crystal	symmetry	functional	remark	result
Ba2PbSc2S6	#15	r²SCAN	-	formation energy from the elements -2.0 eV/atom
CuGaS2(101) with a Ca3PN(110) overlayer	-	r²SCAN+rVV10	-	work per unit area to separate the interface into two free surfaces 1.43 J/m^2; shortest nearest-neighbor distance across the interface 1.85 Å; interface dipole potential step ΔV -2.16 eV
Ba5Si2N6	C2/m	r²SCAN shifted to the HSE06 gap	-	theoretical offset of the absorption onset above the band gap 0.36 eV; E_onset (direct absorption, α = 10/μm) 3.24 eV; α at 589 nm (direct transitions only) 0.031 per μm; photovoltaic efficiency limit of a 0.5 μm film from direct optical transitions 14.4 %
CsKGeS3	#12	r²SCAN+rVV10 shifted to the HSE06 gap	-	zero-frequency electronic refractive index 1.96; high-frequency dielectric constant ε∞ 3.84; n(589 nm) 2.02; long-wavelength birefringence 0.111; refractive-index anisotropy at 589 nm 0.130; Abbe value 21
amorphous Se-P-Ge-As (12 at.% P, 11 at.% Ge and 9 at.% As, balance Se)	-	r²SCAN+rVV10	a learned potential made the glass	isochoric specific heat capacity from harmonic phonons at 100 K 0.227 J/g·K; isochoric specific heat capacity from harmonic phonons at 150 K 0.274 J/g·K; isochoric specific heat capacity from harmonic phonons at 200 K 0.300 J/g·K; isochoric specific heat capacity from harmonic phonons at 250 K 0.314 J/g·K; isochoric specific heat capacity from harmonic phonons at room temperature 0.323 J/g·K; isochoric specific heat capacity from harmonic phonons at 400 K 0.332 J/g·K
MgAu2O4	#15	DD-RSH-CAM	-	theoretical maximum gap around the Fermi energy 3.845 eV; theoretical gap between the highest occupied and lowest unoccupied levels 3.845 eV
ScNbSb	#139	r²SCAN+rVV10	-	elongation of the Wulff shape 1; particle flatness (Wulff model) 1.45; dominant facet family's share of the equilibrium crystal shape (ECS) area 33 %; average surface energy of the equilibrium crystal shape 1.41 J/m^2; energy of formation for a particle 5 nanometres in size -0.482 eV/atom; equilibrium morphology sphericity 0.90
Fr3RbHg2F9	#164	r²SCAN	-	Curie temperature 114 K; T_ord (mean field) 283 K; Curie–Weiss temperature 251 K